Task: estimate the DFT-r2SCAN result for IrNiSi2 (Pmm2, #25).
Answer: cell volume V (Z = 1) 49.89 Å³

Q: What does MACE-MPA-0 (machine-learned potential) give for Sc4FeZn3 (P4/mmm, #123)?
A: The cell volume V (Z = 1) is 142.1 Å³.

Q: What does MACE-MPA-0 (machine-learned potential) give for Al8N3As4Sb (P3m1, #156) (remark: doubtful: it relaxed to a cell whose proportions differ from the given one's by over 8%)?
A: The cell volume V is 293.2 Å³, the number of atoms in the cell is 16 and the volume per atom is 18.33 Å³.

Task: estimate the DFT-r2SCAN result for V5Co2Ir (P-4m2).
Answer: cell volume V 100.0 Å³ and number of atoms in the cell 8